* tetragonal In2AlBSb4 (P-42m): PET-MAD-S 1.6 (machine-learned potential) θ_D from elastic constants 249.5 K
* FeCoZn, (110) film, about 10 Å thick, with Rh for the outermost Co: HSE06 computed E_g 0.0 eV
* CoPtSi4 (P4/mmm): BEEF-vdW min. optical phonon freq. at Γ (imag. as negative) 123.0 cm⁻¹
* Cu3AsSe2S2 (P-42m), 2 + 2 superlattice: mTASK density of states N(E) averaged over approximately E_F ± 0.4 eV 0.338 states/eV per atom
* C54 RuAl2, +1.5% [010] uniaxial strain, lateral dimensions fixed: HSE06 (remark: without LO-TO splitting) highest-frequency Γ mode without LO–TO splitting 476 cm⁻¹
* tetragonal FeCoPd4 (110) (P4/mmm), film thickness 7.6 Å: r²SCAN mean NN distance 2.556 Å, z_max − z_min of the slab's atomic positions 5.848 Å, shortest interatomic distance 2.510 Å
* Sr11InSb9 (Iba2): r²SCAN+rVV10 elastic stiffness constant C44 25.4 GPa, elastic stiffness constant C55 23.9 GPa, elastic stiffness constant C66 24.9 GPa
* monoclinic Rb2Na2ThTe4 (C2/m): r²SCAN+rVV10 ΔE(VB1–VB2) 0.05 eV
* TaSe2, sheet, two layers, parallel, Se over Ta: HSEsol density of states N(E) averaged over approximately E_F ± 0.2 eV 0.473 states/eV per atom
* stannite Cu2ZnSnS4: r²SCAN with spin–orbit coupling (remark: The undoped crystal's own electrons and holes change the coefficient by 10 μV/K or more up to 10¹⁹ per cm³ at 600 K and up to 10²⁰ at 900 K, and the second set's often at heavier doping and lower temperature too. Those values, of which some even have their sign reversed, hang on the gap, and on giving electrons and holes the same relaxation time. r2SCAN usually makes a gap too narrow. HSE06 gives these bands a gap of 1.16 eV) intrinsic a-axis conductivity normalised by the relaxation time τ at 300 K 0.0030 ×10¹⁸ per Ω m s, intrinsic a-axis conductivity normalised by the relaxation time τ at 600 K 0.19 ×10¹⁸ per Ω m s, intrinsic a-axis conductivity normalised by the relaxation time τ at 900 K 0.95 ×10¹⁸ per Ω m s, intrinsic electrical conductivity in the c direction divided by the relaxation time at 300 K 0.0026 ×10¹⁸ per Ω m s, intrinsic electrical conductivity in the c direction divided by the relaxation time at 600 K 0.17 ×10¹⁸ per Ω m s, intrinsic electrical conductivity in the c direction divided by the relaxation time at 900 K 0.84 ×10¹⁸ per Ω m s
* rhombohedral CuSiF6 (R-3): PBEsol+DMFT largest long-lived d-shell local moment in the paramagnetic state 0.962 μB, max. instantaneous d moment 0.981 μB
* orthorhombic CdMnCrS4 (Imma): HSE06 computed spin-resolved band gap (one channel) 2.13 eV
* trigonal RbNaTeF6 (P312): r²SCAN Rb 4p orbital occupancy per atom 6.0, barycentre of the filled part of the Rb 4p band referenced to the valence band edge E_v -8.66 eV, Te 5s orbital occupancy per atom 1.8, barycentre of the filled part of the Te 5s band referenced to the valence band edge E_v -7.94 eV, Te 5p orbital occupancy per atom 1.4, barycentre of the filled part of the Te 5p band referenced to the valence band edge E_v -5.84 eV
* tetragonal BaLuCuFeO5 (103) (P4mm), a half layer of O termination above Ba, O and Fe, from the bulk band edges: HSE06 valence band maximum below the vacuum level 5.4 eV
* tetragonal YPd2Ge2 (I4/mmm): r²SCAN high-energy cut-off of the phonon spectrum 33 meV
* La2Y4Sn3O2 (I4/mmm): r²SCAN elastic stiffness constant C11 134 GPa, elastic stiffness constant C12 63.5 GPa, elastic stiffness constant C13 36.7 GPa, elastic stiffness constant C33 131 GPa, elastic stiffness constant C44 35.6 GPa, elastic stiffness constant C66 68.9 GPa